r²SCAN predicts that CaRhGe3 [I4mm] has an interband ε2 at 3 eV of 16 and an interband ε2 at 5 eV of 7.6. r²SCAN predicts that Zn2Pt2Ba [I4/mmm] has an interband ε2 at 0.5 eV of 50, an interband ε2 at 0.75 eV of 29, an interband ε2 at 1 eV of 21, an interband ε2 at 1.25 eV of 20, an interband ε2 at 1.5 eV of 19 and an interband ε2 at 2 eV of 13. r²SCAN predicts that Ni2LaGeP [I4mm] has an interband ε2 at 0.5 eV of 45, an interband ε2 at 0.75 eV of 28, an interband ε2 at 1 eV of 17, an interband ε2 at 1.25 eV of 13, an interband ε2 at 1.5 eV of 16 and an interband ε2 at 2 eV of 15. r²SCAN predicts that Cu4Sc3Y [P4/mmm] has an interband ε2 at 0.5 eV of 78, an interband ε2 at 0.75 eV of 51, an interband ε2 at 1 eV of 17, an interband ε2 at 1.25 eV of 8.5, an interband ε2 at 1.5 eV of 6.6 and an interband ε2 at 2 eV of 8.1. r²SCAN gives Zn2Pd2La [C2/m] an interband ε2 at 0.5 eV of 66, an interband ε2 at 0.75 eV of 49, an interband ε2 at 1 eV of 34, an interband ε2 at 1.25 eV of 25, an interband ε2 at 1.5 eV of 21 and an interband ε2 at 2 eV of 12. r²SCAN gives Al2ZnPt2 [P4/mbm] an interband ε2 at 0.5 eV of 49, an interband ε2 at 0.75 eV of 45, an interband ε2 at 1 eV of 29, an interband ε2 at 1.25 eV of 32, an interband ε2 at 1.5 eV of 28 and an interband ε2 at 2 eV of 20. r²SCAN gives BaCu3As2 [C2/m] an interband ε2 at 3 eV of 11 and an interband ε2 at 5 eV of 7.9. r²SCAN predicts that V2MnFe [P4/mmm] has an interband ε2 at 0.5 eV of 36, an interband ε2 at 0.75 eV of 48, an interband ε2 at 1 eV of 34, an interband ε2 at 1.25 eV of 21, an interband ε2 at 1.5 eV of 17 and an interband ε2 at 2 eV of 18. r²SCAN predicts that PtNiLa [P-6m2] has an interband ε2 at 3 eV of 18 and an interband ε2 at 5 eV of 7.4. r²SCAN gives AuPd6Sb2 [C2/m] an interband ε2 at 3 eV of 10 and an interband ε2 at 5 eV of 7.3. r²SCAN gives NiMgTb [Cmcm] an interband ε2 at 3 eV of 10 and an interband ε2 at 5 eV of 4.5. r²SCAN predicts that Ga4Au3NiCa2 [P-4m2] has an interband ε2 at 3 eV of 6.6 and an interband ε2 at 5 eV of 5.9. r²SCAN gives NbO2 [P2/c] an interband ε2 at 0.5 eV of 25, an interband ε2 at 0.75 eV of 28, an interband ε2 at 1 eV of 20, an interband ε2 at 1.25 eV of 20, an interband ε2 at 1.5 eV of 14 and an interband ε2 at 2 eV of 5.6. r²SCAN predicts that In2Pt5Pd5 [C2/m] has an interband ε2 at 3 eV of 11 and an interband ε2 at 5 eV of 5.2. r²SCAN predicts that La2NiGa [P21/m] has an interband ε2 at 3 eV of 11 and an interband ε2 at 5 eV of 4.8. r2SCAN+rVV10 predicts that NiTaSe5 [Cmcm] has an interband ε2 at 3 eV of 7.1 and an interband ε2 at 5 eV of 7.9. r²SCAN predicts that AuTa14S2 [R-3] has an interband ε2 at 0.5 eV of 88, an interband ε2 at 0.75 eV of 55, an interband ε2 at 1 eV of 40, an interband ε2 at 1.25 eV of 41, an interband ε2 at 1.5 eV of 34 and an interband ε2 at 2 eV of 27. r²SCAN gives GaNiSc [C2/m] an interband ε2 at 3 eV of 11 and an interband ε2 at 5 eV of 9.0. r²SCAN gives RuMnSc [Imma] an interband ε2 at 3 eV of 20 and an interband ε2 at 5 eV of 8.9. r²SCAN predicts that LiCeGe2 [Pnma] has an interband ε2 at 0.5 eV of 29, an interband ε2 at 0.75 eV of 21, an interband ε2 at 1 eV of 17, an interband ε2 at 1.25 eV of 17, an interband ε2 at 1.5 eV of 16 and an interband ε2 at 2 eV of 16. r²SCAN predicts that HfNbMo2 [P4/mmm] has an interband ε2 at 3 eV of 19 and an interband ε2 at 5 eV of 16. r²SCAN predicts that SnRhNiLaP [P4/nmm] has an interband ε2 at 3 eV of 8.8 and an interband ε2 at 5 eV of 9.7. r²SCAN gives Al6AuCuTh2 [P4mm] an interband ε2 at 3 eV of 20 and an interband ε2 at 5 eV of 9.8. r2SCAN+rVV10 predicts that Pd3Se4 [R-3m] has an interband ε2 at 3 eV of 6.5 and an interband ε2 at 5 eV of 4.4. r2SCAN+rVV10 predicts that NbZrSe4 [C2/m] has an interband ε2 at 3 eV of 4.3 and an interband ε2 at 5 eV of 9.8. r2SCAN+rVV10 predicts that Bi2PtPdBa [P21/m] has an interband ε2 at 0.5 eV of 61, an interband ε2 at 0.75 eV of 36, an interband ε2 at 1 eV of 25, an interband ε2 at 1.25 eV of 22, an interband ε2 at 1.5 eV of 16 and an interband ε2 at 2 eV of 9.6. r²SCAN predicts that Mn3VTa2 [P4/mmm] has an interband ε2 at 0.5 eV of 3.9, an interband ε2 at 0.75 eV of 8.7, an interband ε2 at 1 eV of 17, an interband ε2 at 1.25 eV of 28, an interband ε2 at 1.5 eV of 37 and an interband ε2 at 2 eV of 44. r²SCAN gives AgZrY [Cmcm] an interband ε2 at 3 eV of 10 and an interband ε2 at 5 eV of 5.5. r²SCAN predicts that BaCu2Si [Pmmn] has an interband ε2 at 0.5 eV of 24, an interband ε2 at 0.75 eV of 27, an interband ε2 at 1 eV of 27, an interband ε2 at 1.25 eV of 19, an interband ε2 at 1.5 eV of 19 and an interband ε2 at 2 eV of 14. r²SCAN gives Zn3AuCa4 [Pmm2] an interband ε2 at 3 eV of 3.8 and an interband ε2 at 5 eV of 3.6. r²SCAN predicts that Ga2AgMg [I4/mmm] has an interband ε2 at 0.5 eV of 172, an interband ε2 at 0.75 eV of 87, an interband ε2 at 1 eV of 59, an interband ε2 at 1.25 eV of 45, an interband ε2 at 1.5 eV of 41 and an interband ε2 at 2 eV of 22. r²SCAN predicts that IrFe3Y2 [P63/mmc] has an interband ε2 at 0.5 eV of 60, an interband ε2 at 0.75 eV of 64, an interband ε2 at 1 eV of 45, an interband ε2 at 1.25 eV of 37, an interband ε2 at 1.5 eV of 29 and an interband ε2 at 2 eV of 18.